Task: estimate the DFT-r2SCAN result for a dilute substitutional oxygen impurity at the nitrogen site in MoN (P6$_{3}$/mmc, no. 194) (remark: with a chemical potential of -1.09 eV for the replaced atom).
Answer: heat of solution from its element -1.69 eV

Task: estimate the DFT-r2SCAN result for Si at infinite dilution in hexagonal Laves phase TaCr$_{2}$ (remark: it replaces Cr; with a chemical potential of 0.0 eV for the replaced atom).
Answer: heat of solution from its element -2.07 eV